Simulation summary

| crystal | symmetry | case | method | result |
|---|---|---|---|---|
| Ti-Ni-Pt compound TiNi4Pt | F-43m | at 10 GPa | DFT-PBEsol | V/N 11.3 Å3/atom |
| LaScO3/BiScO3 on LaScO3(001) | - | - | a dielectric-dependent hybrid+SOC | band offset VBM(LaScO3) − VBM(BiScO3) -0.878 eV; calculated energy gap of LaScO3 6.168 eV; calculated energy gap of BiScO3 3.465 eV |